First-principles data

formula, symmetry, theory, remark, result
Rb₂Tl₂HgMn₅Te₈, Pba2, Boltzmann equation in r2SCAN+rVV10, without scattering by spins, "κ_L,max/κ_L,min at 300 K (r2SCAN, BTE) 1.97; smallest eigenvalue of the κ_L tensor at 300 K (r2SCAN-BTE) 0.15 W m-1 K-1; average lattice thermal conductivity at 300 K (r2SCAN+rVV10) 0.23 W m-1 K-1"
KGdS2, R-3m, Boltzmann equation in r2SCAN, without scattering by spins, "κ_L,max/κ_L,min at 300 K (r2SCAN, BTE) 2.24; smallest eigenvalue of the κ_L tensor at 300 K (r2SCAN-BTE) 2.35 W m-1 K-1; direction-averaged lattice contribution to the thermal conductivity at 300 K from Boltzmann transport theory at the r2SCAN level 4.28 W m-1 K-1"
MgFeO₄, Cmcm, Boltzmann equation in r2SCAN, without scattering by spins, "κ_L,max/κ_L,min at 300 K (r2SCAN, BTE) 1.70; smallest eigenvalue of the κ_L tensor at 300 K (r2SCAN-BTE) 7.16 W m-1 K-1; direction-averaged lattice contribution to the thermal conductivity at 300 K from Boltzmann transport theory at the r2SCAN level 8.96 W m-1 K-1; r²SCAN κ_l,avg at T = 300 K and grain size d = 50 nm 5.6 W m-1 K-1"
Ag₂GaAlTe₄, I-4, Boltzmann equation in r2SCAN, -, "κ_L,max/κ_L,min at 300 K (r2SCAN, BTE) 1.03; smallest eigenvalue of the κ_L tensor at 300 K (r2SCAN-BTE) 1.61 W m-1 K-1; mode-averaged phonon linewidth normalized by frequency at 300 K with the r2SCAN meta-GGA 2.8 %; direction-averaged lattice contribution to the thermal conductivity at 300 K from Boltzmann transport theory at the r2SCAN level 1.65 W m-1 K-1"